Crystal & Space group & Functional & Remark & Result \\
\hline
YScMgCd & F-43m, No. 216 & r²SCAN & - & volume of the conventional unit cell (16 atoms) 392.3 Å³ \\
WHf$_3$S$_8$ & P-6m2, No. 187 & optB88-vdW & - & conventional cell volume (Z = 1) 253.5 Å³; volume per atom 21.13 Å³ \\
Cs$_4$Sr$_4$P$_2$BiAs & I4mm, No. 107 & mBEEF & - & cell volume V 1037 Å³; number of atoms in the cell 24 \\
HoNbO$_3$ & Pma2, No. 28 & r²SCAN+U & - & unit cell volume (Z = 4) 251.0 Å³ \\
rhombohedral molybdenum disulphide & - & HSE06+D3 & - & cell volume V (hexagonal axes, Z = 3) 149.2 Å³; volume per atom 16.58 Å³ \\
LiTi$_9$Co$_2$C$_9$ & P4/mmm, No. 123 & r²SCAN & - & cell volume V (Z = 1) 219.7 Å³; volume per atom 10.46 Å³ \\
Ba2MgPt & R3m & r²SCAN+rVV10 & - & volume of the conventional unit cell (hexagonal axes, Z = 3) 468.7 Å³ \\
Ti$_3$MoN$_5$ & P-6m2, No. 187 & r²SCAN & - & volume of the conventional unit cell 94.77 Å³; number of formula units Z 1; volume per atom 10.53 Å³ \\
CaTiNb$_2$N$_5$ & P2$_1$/m, No. 11 & r²SCAN & - & unit cell volume 908.6 Å³; number of atoms in the cell 72 \\
NbWSSe$_3$ & P3m1, No. 156 & GFN1-xTB (tight binding) & doubtful: it relaxed to a cell whose proportions differ from the given one's by over 8% & volume of the unit cell 107.0 Å³; number of atoms in the cell 6; volume per atom 17.83 Å³ \\
LuWO4Cl & P4/nmm & r²SCAN & - & volume of the unit cell 274.7 Å³; number of atoms in the cell 14 \\
Ta$_2$MnRu & P4/mmm, No. 123 & PBEsol & - & volume of the conventional unit cell (Z = 1) 58.61 Å³; volume per atom 14.65 Å³ \\
BaSrAlTaO$_6$ & F-43m, No. 216 & r²SCAN & - & cell volume V 490.9 Å³; number of formula units Z 4 \\
Al3GaN2AsSb & Pmm2 & PET-MAD-S 1.6 (machine-learned potential) & - & unit cell volume 142.0 Å³; number of formula units Z 1 \\
TaBaSe$_2$ & P-6m2, No. 187 & r²SCAN & - & unit cell volume 108.6 Å³; number of formula units Z 1 \\
PtPO$_2$F$_6$ & Cmmm, No. 65 & r²SCAN+rVV10 & - & unit cell volume 247.1 Å³; number of formula units Z 2 \\
Zn$_2$SO & P-4m2, No. 115 & PBE & - & unit cell volume (4 atoms) 63.48 Å³ \\
molysite (ferric chloride) & R-3, No. 148 & r²SCAN+U+rVV10 & - & unit cell volume (hexagonal axes, 24 atoms) 554.2 Å³ \\
V4CN3 & Cmmm & LAK & - & conventional cell volume (16 atoms) 143.4 Å³ \\
FeCoB & Fmmm & PET-OMat-S (machine-learned potential) & - & conventional cell volume (24 atoms) 211.8 Å³; volume per atom 8.826 Å³ \\
TaNb3As2Sb2 & Cm & MACE-MPA-0 (machine-learned potential) & - & unit cell volume 312.1 Å³; number of atoms in the cell 16; volume per atom 19.50 Å³ \\
Mg$_3$In$_5$Al$_4$C$_4$ & P-3m1, No. 164 & r²SCAN+rVV10 & - & unit cell volume (Z = 1) 263.5 Å³ \\
BaSr$_4$N$_2$Te$_2$ & C2/m, No. 12 & HSE06 & - & cell volume 572.1 Å³; number of atoms in the cell 18; volume per atom 31.78 Å³ \\
W$_2$AlRh & Pmm2, No. 25 & PBEsol & - & volume of the unit cell 59.17 Å³; number of formula units Z 1 \\